First-principles data

compound; space group; case; theory; remark; result
La6CoZnIn2; R-3; -; r2SCAN meta-GGA; -; "Co quadrupolar coupling magnitude 1.52 MHz; highest Co NQR frequency 0.325 MHz; electric field gradient (EFG) V_zz at zinc nuclei 5.13 ×10²¹ V/m²; EFG asymmetry parameter η at the Zn site 0.00; Zn quadrupolar coupling magnitude 15.1 MHz; highest Zn NQR frequency 4.54 MHz"
Nb2NiTe2Se4; C2/m; -; r2SCAN+rVV10; -; theoretical single-layer band gap 0.00 eV
zinc sulfide; P3m1; Zn monovacancy, Wyckoff position 1b at (1/3, 2/3, 0.13); r2SCAN with HSE06 band edges; -; "E_ZPL (electron capture, initial charge -1) 2.07 eV; Franck–Condon relaxation energy on electron trapping by the -1 charge state 0.40 eV; mean energy of the phonons coupled to electron capture by a center of charge -1 29 meV; Huang–Rhys factor S (lower bound, electron capture, q = -1) 13.6; classical barrier for nonradiative electron capture in the -1 charge state 1.76 eV; emission maximum assuming radiative electron capture by a center of charge -1 1.67 eV"
Cu2HgO4; I41/a; at T = 600 K; r2SCAN meta-GGA; -; "lattice component of thermal conductivity (κ_l) 2.8 W m⁻¹ K⁻¹; isotopically pure lattice thermal conductivity 2.8 W m⁻¹ K⁻¹; polycrystalline lattice thermal conductivity (100 nm grain size) 2.3 W m⁻¹ K⁻¹; phononic thermal diffusivity 0.81 mm²/s; isochoric heat capacity Cv 3.47 MJ/(m³ K); heat-capacity-weighted anharmonic phonon linewidth as a percentage of frequency 3.9"
non-crystalline In–Ga–Zn–O (14.3 at.% In, 14.3 at.% Ga, 14.3 at.% Zn and 57.1 at.% O); -; interstitial Ag atom, Δμ_Ag = 0 (fcc Ag), ε_F = ε_VBM, site-averaged; r2SCAN meta-GGA; "the same calculation in HSE06 failed its lab check; a learned potential made the glass"; "formation energy of the +3 charge state -0.40 eV; formation energy of the +2 charge state -0.55 eV; formation energy of the +1 charge state -0.38 eV"
GeAs2Te4; R-3m; -; r2SCAN+rVV10; -; ΔH_f 0.00 eV/atom
MoRhPdPt; P4mm; -; r2SCAN meta-GGA; -; "average Bader volume of Mo 12.5 Å^3; average Bader volume of Rh 15.0 Å^3; average Bader volume of Pd 15.0 Å^3; average Bader volume of Pt 16.8 Å^3"
ZnHfN2; P3m1; -; vdW-DF2; -; theoretical direct band gap 2.687 eV
In2CdTe2; P21/m; -; DFT (PBEsol); -; average DOS within approximately ±0.2 eV of the Fermi level 0.333 states/eV per atom
Sr2RhIrO8; P-1; -; r2SCAN meta-GGA; -; "single-crystal elastic constant C24 5.7 GPa; single-crystal elastic constant C25 2.8 GPa; single-crystal elastic constant C26 25.4 GPa; single-crystal elastic constant C34 0.0 GPa; single-crystal elastic constant C35 -16.2 GPa; single-crystal elastic constant C36 -3.7 GPa"
MgGe2O5; P-1; -; r2SCAN shifted to the HSE06 gap; -; "RI (long-wavelength limit) 1.82; high-frequency relative permittivity 3.32; index of refraction at 589 nm 1.85; long-wavelength refractive-index anisotropy 0.042; Δn at 589 nm 0.043; ν_d 51"
MgH2(100) grown on Ge(100); -; -; r2SCAN+rVV10; -; "separation work 1.08 J m-2; shortest nearest-neighbour distance across the interface 1.57 Å; dipole potential step across the interface -0.493 eV"
hexagonal gallium(II) sulfide; -; interstitial H atom; r2SCAN+rVV10 with HSE06 band edges; -; "E_ZPL (electron capture, initial charge 0) 1.43 eV; Franck–Condon relaxation energy on electron trapping by the 0 charge state 0.32 eV; mean energy of the phonons coupled to electron capture by a center of charge 0 47 meV; Huang–Rhys factor S (lower bound, electron capture, q = 0) 6.8; classical barrier for nonradiative electron capture in the 0 charge state 0.97 eV; emission maximum assuming radiative electron capture by a center of charge 0 1.11 eV"
Sr4SnBi; P4/mmm; -; r2SCAN meta-GGA; -; "relative change in magnetic moment per unit volumetric strain, (dM/M)/(dV/V) 0.65; bulk modulus 27.4 GPa"
magnesium sulfide(100); P42/mnm; thickness t = 10.2 Å; HSE06 hybrid DFT; -; γ_surf 0.44 J m-2
calcite-type ScBO3; R-3c; (01-12) surface, ending in half a plane of O over half a plane of BO, half a plane of O and Sc; r2SCAN meta-GGA; -; γ_surf 1.13 J m-2